Computed values

Within r2SCAN with HSE06 band edges, the Ba$_\text{Sr}$ defect in cubic barium strontium fluoride BaSr$_3$F$_8$ (Pm$\bar{3}$m, No. 221) (in the growth limit that most favours this defect) is found to have a formation energy with Fermi level in mid gap of 0.25 eV.